Calculated properties

TaFeRuPt [Pmmm] was studied in r2SCAN, where its zz component of the Ru electric-field-gradient tensor in its principal axis system equals -4.94 ×10²¹ V/m², its Ru quadrupolar asymmetry parameter η_Q equals 0.95, its Ru quadrupolar coupling constant C_Q (absolute value) equals 55.0 MHz and its position of the highest-frequency peak in the ruthenium NQR spectrum equals 14.7 MHz. Ta3Nb3Ru2 [I4mm] was studied in PET-OMAD-S (machine-learned potential), where its formation energy equals -0.17 eV per atom. a cubic HfN(100)/trigonal TiSe2(0001) junction was studied in r²SCAN+rVV10, where its ideal work of separation (W_sep) equals 2.15 J/m2, its shortest nearest-neighbor distance across the interface equals 2.70 Å and its contact potential difference Φ(HfN) − Φ(TiSe2) equals -3.16 eV. ordered Zn0.2Hg0.8S [P3m1] was studied in HSE06 (remark: doubtful: it includes the strain energy of another functional's geometry), where its formation energy equals -0.33 eV per atom. Within r²SCAN+rVV10, a cubic GaP(110)/orthorhombic Au2O3(010) junction is found to have an ideal work of separation (W_sep) of 3.02 J/m2, a shortest nearest-neighbor distance across the interface of 1.91 Å and an interface dipole barrier of -0.620 eV. Within r²SCAN+rVV10 with HSE06 band edges, Pnma ScAlO3(110) on P63/mmc BN(0001) is found to have a barrier height for holes going from ScAlO3 to BN of -0.25 eV and a barrier height for electrons going from BN to ScAlO3 of 0.77 eV. Fe3Co2Pt3 [Immm] was studied in r2SCAN, where its G-modulus equals 67.0 GPa, its Young's modulus of elasticity equals 182 GPa, its Poisson coefficient equals 0.36, its density equals 13.8 g/cm^3, its bulk modulus of elasticity equals 210 GPa and its universal elastic anisotropy (A_U) equals 1.6. rhombohedral tetraboron carbide [R-3m] was studied in BLYP, where its formation energy equals -0.05 eV per atom. Measurements on it find a formation enthalpy of -71.1 kJ/mol (298.15 K). Sr2N2Br [C2/c] was studied in r2SCAN, where its hole effective mass along b equals 2.3 m0, its effective mass of holes at 29° to the ab-plane normal equals 6.3 m0 and its hole effective mass m_h* at 6° to the [10−1] axis equals 14 m0. Within r2SCAN, NbFe4Pt [F-43m] is found to have a zz component of the Nb electric-field-gradient tensor in its principal axis system of 0.00 ×10²¹ V/m², a zz component of the Fe electric-field-gradient tensor in its principal axis system of -5.63 ×10²¹ V/m², a Fe quadrupolar asymmetry parameter η_Q of 0.00 and a zz component of the Pt electric-field-gradient tensor in its principal axis system of 0.00 ×10²¹ V/m². Within r²SCAN+rVV10, CuCdBeGaTe4 [I-4] is found to have a theoretical electronic band gap of 1.18 eV. RuSi4P4 [P1] was studied in r2SCAN, where its maximum Pockels coefficient r_max equals 0.87 pm/V, its largest EO figure of merit n³r equals 42.5 pm/V and its maximum electro-optic figure of merit n³r/ε (ε along the field) equals 2.75 pm/V.